tetragonal Y4AgCd [P4/mmm] was studied in DFT-HSE06, where its density of states within about 0.2 eV of the Fermi energy equals 1.186 states/eV per atom.
triclinic NaCu2UCl8 [P-1] was studied in r2SCAN+U, where its b-axis electron effective mass equals 7.1 m₀.
A neutral C interstitial in Ti4GeC2P [P-6m2] (32-atom cell) was studied in vdW-DF3-opt2, where its density of states within about 0.4 eV of the Fermi energy equals 0.369 states/eV per atom.
The (Ga_Si + P_Si) complex in zinc-blende Si0.5Ge0.5 (an ordered alloy) was studied in DFT-r2SCAN (remark: Ga_Si–P_Si(0) can rearrange into a lower defect; P_Si(+1) can rearrange into a lower defect), where its association energy for (Ga_Si–P_Si)[0] from Ga_Si[−1] + P_Si[+1] (isolated defects minus complex) equals 0.30 eV.